Calculations on RbPb2Br5 (I4/mcm) with r2SCAN+rVV10 yield a mean Rb Bader volume of 27.3 Å^3, a mean Pb Bader volume of 24.0 Å^3 and a mean Br Bader volume of 35.7 Å^3.
Calculations on Sc2N (P63mc) with r2SCAN yield a mean Sc Bader volume of 14.9 Å^3 and a mean N Bader volume of 15.1 Å^3.
Calculations on HgZnNiF6 (P-31c) with r2SCAN+U yield a mean Hg Bader volume of 18.3 Å^3, a mean Zn Bader volume of 8.5 Å^3, a mean Ni Bader volume of 8.7 Å^3 and a mean F Bader volume of 13.6 Å^3.
Calculations on La2H5 (I41/amd) with r2SCAN yield a mean La Bader volume of 21.6 Å^3 and a mean H Bader volume of 9.1 Å^3.
Calculations on CuMnCl5 (C2/c) with r2SCAN+U+rVV10 yield a mean Cu Bader volume of 11.9 Å^3, a mean Mn Bader volume of 9.4 Å^3 and a mean Cl Bader volume of 27.4 Å^3.
Calculations on ScAuZn11 (C2/m) with r2SCAN yield a mean Sc Bader volume of 12.9 Å^3, a mean Au Bader volume of 21.3 Å^3 and a mean Zn Bader volume of 14.8 Å^3.
Calculations on TiNi4P2 (P42/mnm) with r2SCAN yield a mean Ti Bader volume of 10.1 Å^3, a mean Ni Bader volume of 10.5 Å^3 and a mean P Bader volume of 14.3 Å^3.
Calculations on Y4RhTe2S (P2/m) with r2SCAN+rVV10 yield a mean Y Bader volume of 16.2 Å^3, a mean Rh Bader volume of 33.8 Å^3, a mean Te Bader volume of 39.6 Å^3 and a mean S Bader volume of 28.7 Å^3.
With r2SCAN, we obtain for Y5Ir4Si14 (P21/c) a mean Y Bader volume of 14.7 Å^3, a mean Ir Bader volume of 22.8 Å^3 and a mean Si Bader volume of 16.7 Å^3.
With r2SCAN+U, we obtain for K2PbCu(NO2)6 (Fmmm) a mean K Bader volume of 21.4 Å^3, a mean Pb Bader volume of 19.8 Å^3, a mean Cu Bader volume of 9.8 Å^3, a mean N Bader volume of 8.2 Å^3 and a mean O Bader volume of 15.1 Å^3.
With r2SCAN, we obtain for La8RuIr2Pd (P2/m) a mean La Bader volume of 31.3 Å^3, a mean Ru Bader volume of 36.6 Å^3, a mean Ir Bader volume of 39.0 Å^3 and a mean Pd Bader volume of 38.5 Å^3.
With r2SCAN, we obtain for Y2CoGe3 (Pmm2) a mean Y Bader volume of 15.9 Å^3, a mean Co Bader volume of 18.2 Å^3 and a mean Ge Bader volume of 22.9 Å^3.
Calculations on FrKS (P4/nmm) with r2SCAN+rVV10 yield a mean Fr Bader volume of 45.0 Å^3, a mean K Bader volume of 21.1 Å^3 and a mean S Bader volume of 41.8 Å^3.
With r2SCAN, we obtain for YNiSi2 (R-3m) a mean Y Bader volume of 15.6 Å^3, a mean Ni Bader volume of 14.8 Å^3 and a mean Si Bader volume of 17.7 Å^3.
With r2SCAN, we obtain for Rb3CoAg2H9 (R-3m) a mean Rb Bader volume of 26.8 Å^3, a mean Co Bader volume of 10.8 Å^3, a mean Ag Bader volume of 21.1 Å^3 and a mean H Bader volume of 8.9 Å^3.
Calculations on Ba6Pd2TlBr3 (C2/m) with r2SCAN+rVV10 yield a mean Ba Bader volume of 31.4 Å^3, a mean Pd Bader volume of 42.0 Å^3, a mean Tl Bader volume of 54.3 Å^3 and a mean Br Bader volume of 43.7 Å^3.